DFT results

compound  symmetry  case  method  remark  result
Ga2GeNa2O6  C2/m, #12  Mg(Ga)  HSE06  further charges may be stable  transition level above valence band (0/-1) 0.87 eV; transition level below conduction band (0/-1) 4.28 eV
Pb7Se6Te  C2/m, #12  -  PET-OMat-S (machine-learned potential)  -  bulk modulus 43 GPa
BaF6Te  C2/m, #12  -  r²SCAN  -  electrons per atom (filled shells, F 2p) 5.7; band centre from the valence band top (filled shells, F 2p) -3.73 eV
As4Ga4In3Sb3  R3m, #160  -  r²SCAN  -  volume 27.9 Å³/atom
KZnP  P-6m2  -  r2SCAN+rVV10  -  mean Bader basin volume (K) 21.3 Å³; mean Bader basin volume (Zn) 18.5 Å³; mean Bader basin volume (P) 31.7 Å³
C4HfZr3  Pm-3m, #221  -  r²SCAN  -  electron phonon coupling lambda 0.18; three lowest branches share of lambda 9 %; superconducting temperature 0.00 K; superconducting temperature anisotropic 0.00 K; Sommerfeld coefficient with phonon enhancement 2.6 mJ/(K² mol of formula units); states of both spins at Fermi level 0.12 per eV per atom
CuLa3Se7Sn  P6_3, #173  at a temperature of 600 K  r2SCAN+rVV10  -  lattice thermal conductivity (a) 0.71 W/(m K); lattice thermal conductivity (b) 0.71 W/(m K); lattice thermal conductivity (c) 0.73 W/(m K)
Cr2AlC MAX phase  P63/mmc  -  r²SCAN  -  states at the Fermi level 0.43 per eV per atom
Ag2HgSSe3Si  Cm, #8  -  TPSS  doubtful: it includes the strain energy of another functional's geometry  formation energy -0.23 eV/atom
B4Ca2Co3Ir2  Fmmm, #69  -  r²SCAN  -  colour CIELAB (L*) 77; colour CIELAB (a*) 1; colour CIELAB (b*) 7; colour CIELAB (C*) 7
PdCu4Ni2  P-1  -  PET-OMat-S (machine-learned potential)  -  lowest optical phonon at the zone centre (negative if imaginary) 132.8 cm⁻¹
V3W  P4/mmm, #123  Mo(W), substitution level 1/8  PBEsol  -  substitution energy -0.10 eV
S3Sb8Se9  P-1, #2  -  r2SCAN+rVV10  -  mean Bader basin volume (Sb) 23.6 Å³; mean Bader basin volume (Se) 30.4 Å³; mean Bader basin volume (S) 27.2 Å³
Ga2S3  Cm  at 600 K  r2SCAN+rVV10  -  median speed (heat carriers along the worst direction) 1.5 km/s; median lifetime (heat carriers along the worst direction) 23 ps
zinc gallate  Imma, #74  at a temperature of 600 K  r²SCAN  -  median free path (heat carriers) 70 nm; median speed (heat carriers) 4.0 km/s; median lifetime (heat carriers) 14 ps
Au3Cu2In3Pd  P-62m, #189  -  r²SCAN  -  interband ε2 (0.5 eV) 104; interband ε2 (0.75 eV) 62; interband ε2 (1 eV) 41; interband ε2 (1.25 eV) 32; interband ε2 (1.5 eV) 19; interband ε2 (2 eV) 9.4
Ba2Cu3Au  Fmmm  -  r²SCAN  -  states at the Fermi level 0.39 per eV per atom
LiN3Si2  Cmc2_1, #36  -  r²SCAN  without LO-TO splitting  highest zone-center phonon 1079 cm-1
In3MgO  Pm-3m, #221  -  PBEsol  -  density 5.839 g/cm³; mean distance to the nearest neighbour 2.590 Å; lattice constant a 4.783 Å; mean distance from the In site to its 2 nearest neighbours 2.392 Å
Ge5Nb12SiTe24  P-1, #2  -  r2SCAN+rVV10  -  magnetic moment 0.00 μB/atom
Cs2HfLi2Se4  C222, #21  -  r2SCAN+rVV10  -  volume 31.0 Å³/atom
CdHgTe2  Pbam, #55  -  r²SCAN  -  volume 35.1 Å³/atom
Cl2Li5PSe4  Amm2, #38  (120) surface  r2SCAN+rVV10  perhaps lowered by a distortion  surface energy 0.35 J/m2
Bi2O6ZnZr  R3, #146  -  r2SCAN+rVV10  -  magnetic moment 0.00 μB/atom
Ag2Au2Zn7  C2/m, #12  -  r²SCAN  -  interband ε2 (3 eV) 9.5; interband ε2 (5 eV) 3.3
MgHg2Zn2Se5  I-4m2  -  PET-MAD-S 1.6 (machine-learned potential)  -  volume 26.1 Å³/atom
CdLi2O4Si  Pmn2_1, #31  Sb(Si), substitution level 1/4  r²SCAN  doubtful: two programs disagree under PBEsol  substitution energy 6.74 eV
diarsenic tetraiodide  P-1, #2  -  r2SCAN+rVV10  -  formation energy -0.16 eV/atom
Au3Ge2Sb2  C2/m  -  r²SCAN  -  quadrupole coupling size (Sb) 118 MHz; highest NQR line (Sb) 35.1 MHz
CaAsP2  P-1  -  HSE06  -  theoretical least direct gap 0.36 eV; theoretical band gap with spin-orbit coupling 0.36 eV; theoretical least direct gap with spin-orbit coupling 0.36 eV
Cd3Mg5  Cmmm, #65  at the lattice parameters of Mg5Ag3  r²SCAN  -  density of states within about 0.2 eV of the Fermi level 0.291 states/eV per atom
Ga3NbV4  Im-3m, #229  double counting: fixed, bands: r2scan, kelvin: 600  r2SCAN+DMFT at 600 K with a fixed double counting, paramagnetic  -  paramagnet's gap by DMFT 0.0 eV; paramagnet's largest lasting local moment along one axis by DMFT 0.57 μB; largest instantaneous local moment along one axis by DMFT 1.97 μB